DFT results

Crystal; Symmetry; Functional; Remark; Result
In₆PAs₅; C222; PBE0; -; "unit cell volume 669.8 Å³; number of formula units Z 2"
CaMgAsCl; R-3m; PBEsol+D3(BJ); doubtful: it relaxed to a cell whose proportions differ from the given one's by over 8%; "unit cell volume (hexagonal axes, 24 atoms) 544.9 Å³; volume per atom 22.70 Å³"
SbP₂; P2₁/m; PBE+D3(BJ); -; unit cell volume (Z = 2) 118.1 Å³
vanadium chromium ruthenium boride (V₅CrRu₁₀B₄); P4/m; DFT-PBE; -; "unit cell volume 244.2 Å³; number of formula units Z 1"
KGeH₂; P1; DFT-r2SCAN; -; unit cell volume (8 atoms) 157.4 Å³
Ni4Au3; I4/mmm; PET-OMat-S (machine-learned potential); -; unit cell volume (14 atoms) 193.6 Å³
intermetallic Fe₃Cu₅; P2/m; EAM (force field); -; unit cell volume (Z = 1) 95.48 Å³
ordered Cd₀.₈Hg₀.₂Se; P6₃mc; Stillinger-Weber (force field); -; "unit cell volume 555.5 Å³; number of atoms in the cell 20"
ScAlO3; R3c; SevenNet-l3i5+D3(BJ) (machine-learned potential); -; "unit cell volume (hexagonal axes, 30 atoms) 295.0 Å³; volume per atom 9.832 Å³"
intermetallic Ca₃Ag₄; R-3; DFT-PBEsol; -; "unit cell volume (hexagonal axes) 985.7 Å³; number of formula units Z 6"
strontium copper phosphide (SrCu₅P₃); Cmcm; DFT-r2SCAN; -; "unit cell volume 541.8 Å³; number of atoms in the cell 36"
LaMnO3; Pnma; PET-OMat-S (machine-learned potential); -; unit cell volume (Z = 4) 254.4 Å³